Calculated properties

DFT (PBEsol) gives Sn2Si4CGe5 (space group R3) a conventional cell volume (hexagonal axes, 36 atoms) of 757.7 Å³.
hybrid DFT (HSE06) gives Pt2Ga3 (space group P-3m1) a conventional cell volume of 81.85 Å³ and a number of atoms in the cell of 5.
hybrid DFT (HSE06) gives FeV2NbTi2 (space group C2/m) a conventional cell volume of 177.9 Å³ and a number of formula units Z of 2.
PET-OMAD-S (machine-learned potential) predicts that W3Ta (space group R-3m) has a conventional cell volume (hexagonal axes, 12 atoms) of 193.3 Å³ and a volume per atom of 16.11 Å³.
r²SCAN+rVV10 gives MoBr2Cl (space group Pmmn) a conventional cell volume (16 atoms) of 438.1 Å³.
DFT (r2SCAN) predicts that PdY3Ba (space group Pm-3m) has a conventional cell volume (5 atoms) of 177.0 Å³.
r²SCAN+SOC predicts that Ru5TaTi4 (space group P4/mmm) has a conventional cell volume of 146.7 Å³ and a number of formula units Z of 1.
OFR2 predicts that PtFe2Ti3 (space group P4/mmm) has a conventional cell volume (6 atoms) of 80.62 Å³.
LAK gives LiCsS (space group P4/nmm) a conventional cell volume (Z = 2) of 159.1 Å³ and a volume per atom of 26.52 Å³.
PET-OMat-S (machine-learned potential) predicts that pyrite-type FeTe2 has a conventional cell volume of 248.9 Å³ and a number of formula units Z of 4.
hybrid DFT (HSE06) predicts that In3AlAs4 (space group Amm2) has a conventional cell volume of 431.5 Å³, a number of formula units Z of 2 and a volume per atom of 26.97 Å³.
PET-OMat-S (machine-learned potential) gives Ag2Mg2Sr (space group I4/mmm) a conventional cell volume (10 atoms) of 254.5 Å³ and a volume per atom of 25.45 Å³.
r²SCAN+U gives Cu7Ba5K7O12 (space group C2/m) a conventional cell volume of 2447 Å³ and a number of formula units Z of 4.
r²SCAN0+SOC gives HgSrBaP2 (space group Cmc21) a conventional cell volume of 563.3 Å³, a number of atoms in the cell of 20 and a volume per atom of 28.17 Å³.
r²SCAN+U gives BiMn7O12 (space group C2/m) a conventional cell volume of 418.0 Å³ and a number of formula units Z of 2.
hybrid DFT (HSE06) predicts that RhFeBaP2 (space group I-4m2) has a conventional cell volume (10 atoms) of 185.9 Å³.
PET-MAD-S 1.6 (machine-learned potential) gives Al2Cu2Rh (space group P3m1) a conventional cell volume (Z = 1) of 71.47 Å³.
DFT (r2SCAN) gives Co2ZnPb (space group Immm) a conventional cell volume (Z = 2) of 112.8 Å³.
DFT (r2SCAN) predicts that FeGe3 (space group P-1) has a conventional cell volume of 126.8 Å³ and a number of atoms in the cell of 8.
DFT (LDA) gives zinc-blende CuCl (space group F-43m) a conventional cell volume (Z = 4) of 141.2 Å³ and a volume per atom of 17.65 Å³.
PET-OMat-S (machine-learned potential) predicts that Ga3Al2Sb5 (space group Imm2) has a conventional cell volume of 602.0 Å³ and a number of atoms in the cell of 20.
DFT (r2SCAN) gives TiPtEuTe5 (space group P21/m) a conventional cell volume (Z = 8) of 1896 Å³.
DFT (PBE) gives xenotime YPO4 (space group I41/amd) a conventional cell volume of 294.5 Å³, a number of atoms in the cell of 24 and a volume per atom of 12.27 Å³.
DFT (r2SCAN) predicts that Sn3SSe2 (space group Immm) has a conventional cell volume (Z = 2) of 316.3 Å³.